crystal  space group  system  theory  remark  result
film of BeSiN2 (010) on Mg2Ge (111)  -  -  r2SCAN+rVV10  -  work of separation 1.02 J/m²; shortest distance across 2.04 Å; interface dipole 1.48 eV
Ti2MoAl  Pmma  -  r2SCAN  -  density 5.64 g/cm³; energy above competing phases 16 meV/atom; states at Fermi level 0.67 per eV per atom
B19 TiPd  Pmma, No. 51  +2.25% shear strain between [001] and [100]  OFR2  -  density of states within about 0.2 eV of the Fermi level 1.096 states/eV per atom; mean Fermi velocity 3.108 10⁵ m/s; energy relative to the unstrained cell 0.786 meV/atom; shear stress 0.819 GPa
Bi25VO40  C2  O vacancy, site 4c at 0.14 0.89 0.99, in the growth that favours it most  r2SCAN with HSE06 band edges  further charges may be stable  formation energy with Fermi level in mid gap -0.94 eV
Ni14ZnGa  Amm2  -  r2SCAN  -  quadrupole coupling size (Ga) 12.8 MHz; highest NQR line (Ga) 6.57 MHz
TiSi4TaC6  P3m1  neutral C vacancy (site 4 of 6), 48-atom cell  r2SCAN+SOC  -  density of states within about 0.4 eV of the Fermi level 0.202 states/eV per atom
HgCdS2  P3m1  -  r2SCAN+rVV10  -  bulk over shear modulus 4.30; longitudinal sound speed 3.63 km/s; transverse sound speed 1.53 km/s; mean sound speed 1.73 km/s; Debye temperature 175 K; minimum lattice thermal conductivity 0.43 W/(m K)
Ta2O5  Cmcm  -  r2SCAN  -  vibrational free energy (50 K) 72 meV/atom; vibrational free energy (100 K) 70 meV/atom; vibrational free energy (200 K) 60 meV/atom; vibrational free energy (298 K) 43 meV/atom; vibrational free energy (600 K) -43 meV/atom; vibrational free energy (1000 K) -212 meV/atom
Cs2NaAu2  C2/c  -  r2SCAN  -  states at the Fermi level 0.35 per eV per atom
Ba2AuAg3Pb4 intermetallic  P-4m2, No. 115  -  r2SCAN  -  density of states within about 0.2 eV of the Fermi level 0.498 states/eV per atom
HfZrCSe  P63mc, No. 186  -  r2SCAN  metallic, and in good metals electrons carry most of the heat  bulk over shear modulus 1.42; longitudinal sound speed 5.85 km/s; transverse sound speed 3.53 km/s; mean sound speed 3.90 km/s; Debye temperature 459 K; minimum lattice thermal conductivity 1.1 W/(m K)
HfNiPdAl intermetallic  P63mc, No. 186  -  r2SCAN  -  bulk modulus 166 GPa
Mg2PtPd3 intermetallic  Cmmm, No. 65  +0.75% biaxial strain in the (001) plane  r2SCAN  -  lattice constant a 4.046 Å; lattice constant b 12.31 Å; lattice constant c 3.731 Å; density 10.06 g/cm³; mean distance to the nearest neighbour 2.717 Å; shortest distance from Pd to its first shell of neighbours 2.679 Å
Fe4Co intermetallic  I4/mmm, No. 139  -  r2SCAN  -  unscreened plasma energy of free electrons 6.34 eV; least unscreened plasma energy over polarisations 6.08 eV; lowest plasmon 7.01 eV; plasmonic quality −ε1/ε2 at 633 nm 0.09; sunlight absorbed by an opaque piece 39 %; daylight through a 10 nm film 24 %
Mg5Zn3 intermetallic  I4/mcm, No. 140  -  r2SCAN  -  absorption of a small sphere in water (400 to 700 nm) 5.8 μm²/μm³; absorption of a small sphere in water (700 to 1350 nm) 1.3 μm²/μm³
Hf2TiRu intermetallic  P4/mmm, No. 123  +1.5% biaxial strain in the (001) plane, other dimensions held  TPSS  -  calculated band gap 0.00 eV